Simulation summary

MACE-MPA-0 (machine-learned potential) gives SrCaNb2O6 (space group P4/mmm) a volume of the conventional unit cell of 133.7 Å³, a number of atoms in the cell of 10 and a volume per atom of 13.37 Å³. PBEsol predicts that PtNiSi2 (space group No. 26) has a unit cell volume (8 atoms) of 106.6 Å³ and a volume per atom of 13.32 Å³. SevenNet-0 (machine-learned potential) predicts that Cu2Ca2SiGe (space group No. 187) has a volume of the unit cell of 125.0 Å³ and a number of formula units Z of 1. SevenNet-l3i5 (machine-learned potential) gives AgCu6Ge (space group Amm2) a cell volume V of 209.7 Å³ and a number of formula units Z of 2. SevenNet-l3i5 (machine-learned potential) gives NbTiSr2O6 (space group No. 87) a unit cell volume (Z = 2) of 258.1 Å³. rMS-RPBEl predicts that Ba3As2Sb (space group P-62m) has a unit-cell volume (12 atoms) of 476.4 Å³ and a volume per atom of 39.70 Å³. HSE06 predicts that Mo2TiNb (space group No. 216) has a cell volume V (16 atoms) of 255.9 Å³ and a volume per atom of 15.99 Å³. PET-OMat-S (machine-learned potential) gives Li3VNi3O8 (space group R-3m) a cell volume V (hexagonal axes) of 432.5 Å³ and a number of formula units Z of 3. r2SCAN predicts that Hf5Ge4 (space group P63/mcm) has a conventional cell volume (18 atoms) of 330.3 Å³. r2SCAN+rVV10 gives Cd4MgO5 (space group No. 166) a unit cell volume (hexagonal axes) of 730.2 Å³ and a number of formula units Z of 6. SevenNet-l3i5 (machine-learned potential) gives AlPdLi2 (space group No. 216) a unit cell volume (Z = 4) of 228.5 Å³. r2SCAN gives SnGe4SiN8 (space group No. 6) a cell volume V of 178.0 Å³ and a number of formula units Z of 1.